Computed values

crystal & space group & functional & result \\
\hline
CuZr$_{4}$S$_{8}$ & F$\bar{4}$3m, No. 216 & r2SCAN meta-GGA & plasma frequency ω$_{p}$ 2.39 eV; root-mean-square Fermi velocity 4.15 ×10⁵ m/s; figure of merit ρ$_{0λ}$ 36.4 ×10⁻¹⁶ Ω m² \\
Gd$_{2}$NCl$_{3}$ & Pbcn, No. 60 & r²SCAN and HSE06 & max. polar LO freq. 579 cm⁻¹ \\
Co$_{2}$Se$_{2}$ICl & Pmm2, No. 25 & r²SCAN+rVV10 & ⟨V$_{Bader}$⟩(Co) 10.4 Å^3; ⟨V$_{Bader}$⟩(Se) 21.6 Å^3; ⟨V$_{Bader}$⟩(I) 37.7 Å^3; ⟨V$_{Bader}$⟩(Cl) 26.9 Å^3 \\
La$_{2}$ThSc$_{3}$Bi$_{4}$Sb$_{2}$ & C2/m, No. 12 & r2SCAN meta-GGA & ρ 7.74 g cm⁻³; decomposition energy ΔE$_{d}$ (compound minus competing phases) 32 meV atom⁻¹; crystal binding energy relative to isolated atoms 4.41 eV/atom; total DOS at the Fermi energy 0.25 per eV per atom \\